1. trigonal ZrSnSe<sub>4</sub> (P-3m1, trigonal): r2SCAN+D3(BJ) conventional cell volume (Z = 1) 155.4 Å³, volume per atom 25.90 Å³
2. triclinic Ga<sub>5</sub>V<sub>4</sub>O<sub>16</sub>(PO<sub>4</sub>)·H<sub>2</sub>O (P1, triclinic): r2SCAN meta-GGA conventional cell volume (33 atoms) 560.7 Å³
3. Ba2CuZn4Ge3 (P-4m2): DFT-LDA conventional cell volume (10 atoms) 196.4 Å³
4. orthorhombic HfZr<sub>2</sub>Pt<sub>4</sub>Ge<sub>4</sub> (Immm, orthorhombic): DFT (PBEsol) conventional cell volume 371.2 Å³, number of formula units Z 2, volume per atom 16.87 Å³